First-principles data

According to r2SCAN+rVV10, RbLiLa₂S₄ (rubidium lithium lanthanum sulfide) in Cmcm, no. 63 has a unit cell volume of 863.7 Å³ and a number of atoms in the cell of 32.

At the r2SCAN+rVV10 level, Cs₂Pb₂Se₃ (cesium lead selenide) in C2/c, no. 15 shows a unit cell volume of 1018 Å³ and a number of atoms in the cell of 28.

At the PET-OMat-S (machine-learned potential) level, intermetallic NiPtCd₂Al₈ in P2/m, no. 10 shows a unit cell volume of 223.8 Å³ and a number of atoms in the cell of 12.

According to HSE06, GeSi₅Sn₂ in Cmm2, no. 35 has a unit cell volume (16 atoms) of 379.0 Å³ and a volume per atom of 23.69 Å³.

According to MACE-MPA-0 (machine-learned potential), Ba2Zn4Si3GeO14 in Pm has a unit cell volume (24 atoms) of 357.2 Å³.

According to r2SCAN, Rb2Na2AuBr2Cl in P2/m has a unit cell volume (Z = 1) of 271.8 Å³.

According to r2SCAN, intermetallic TiPd₃ in I4/mmm, no. 139 has a unit cell volume (8 atoms) of 118.7 Å³.

According to r2SCAN, B₂BaO₆Sc in R3̄, no. 148 has a unit cell volume (hexagonal axes) of 393.5 Å³ and a number of atoms in the cell of 30.

At the rev-vdW-DF2 level, Li2Pd3B in P4332 shows a unit cell volume (Z = 4) of 312.0 Å³.

According to r2SCAN, C₆Ga₃Hf₉InSbZr in P3m1, no. 156 has a unit cell volume of 342.3 Å³ and a number of atoms in the cell of 21.

At the PBE level, Heusler GeMnRh₂ shows a unit cell volume (16 atoms) of 224.2 Å³.

At the PET-OMat-S+D3(BJ) (machine-learned potential) level, GaS₃Sb₃SeTe₂ in Cm, no. 8 shows a unit cell volume (Z = 2) of 513.3 Å³.

At the r2SCAN level, CsLaCdS3 in Cmcm shows a unit cell volume of 755.0 Å³ and a number of formula units Z of 4.

At the LDA level, B20 iron monosilicide shows a unit cell volume of 84.13 Å³ and a number of atoms in the cell of 8.

At the SevenNet-0 (machine-learned potential) level, ZrNiGe₂ (zirconium nickel germanide) in Pmn2₁, no. 31 shows a unit cell volume of 132.5 Å³ and a number of formula units Z of 2.

According to HSEsol, LuF3 in P63/m has a unit cell volume (8 atoms) of 99.48 Å³ and a volume per atom of 12.44 Å³.

According to AM05, LuAlO₃ (lutetium orthoaluminate) in R3c, no. 161 has a unit cell volume (hexagonal axes, Z = 6) of 300.6 Å³ and a volume per atom of 10.02 Å³.

At the r2SCAN level, intermetallic Na₂MgSn in P6₃/mmc, no. 194 shows a unit cell volume (Z = 2) of 220.6 Å³ and a volume per atom of 27.57 Å³.

According to PBEsol, C54-titanium disilicide has a unit cell volume (24 atoms) of 332.1 Å³.

At the r2SCAN level, K4Nb2O7 in C2/m shows a unit cell volume of 506.5 Å³, a number of atoms in the cell of 26 and a volume per atom of 19.48 Å³.

At the vdW-DF-cx level, Cd4As2I3 in Pa-3 shows a unit cell volume (72 atoms) of 2182 Å³.

According to r2SCAN, NiMnTe₃ (nickel manganese telluride) in R3̄, no. 148 has a unit cell volume (hexagonal axes) of 714.6 Å³ and a number of formula units Z of 6.

According to r2SCAN, UCo₂P₂ (uranium cobalt phosphide) in P4/nmm, no. 129 has a unit cell volume (10 atoms) of 138.3 Å³.

According to r2SCAN, V2GeC in P63/mmc has a unit cell volume (Z = 2) of 93.84 Å³.

According to HSE06+D3(BJ), Hf₃PtSe₈ (hafnium platinum selenide) in P3̄m1, no. 164 has a unit cell volume of 272.9 Å³, a number of atoms in the cell of 12 and a volume per atom of 22.74 Å³.

According to r2SCAN+rVV10, BiSc2Se5 in C2/m has a unit cell volume (32 atoms) of 836.5 Å³.

At the r2SCAN level, HfSnO₄ (hafnium tin oxide) in P4̄2₁m, no. 113 shows a unit cell volume of 147.6 Å³ and a number of atoms in the cell of 12.

According to PBEsol, TiZr2N3 in P63/mmc has a unit cell volume of 155.8 Å³ and a number of formula units Z of 2.

At the PBE level, Nb₃Sb (niobium antimonide) in Pm3̄n, no. 223 shows a unit cell volume (Z = 2) of 148.5 Å³.

According to r2SCAN, Hf3CuGa3 in C2/m has a unit cell volume (Z = 4) of 486.6 Å³.

At the PBE+U level, Li3Co3MnO8 in R-3m shows a unit cell volume (hexagonal axes, 45 atoms) of 401.8 Å³ and a volume per atom of 8.930 Å³.

According to rigid-ion Morse (force field), BaZrO₃ (BZO) in I4/mcm, no. 140 has a unit cell volume of 295.6 Å³, a number of atoms in the cell of 20 and a volume per atom of 14.78 Å³.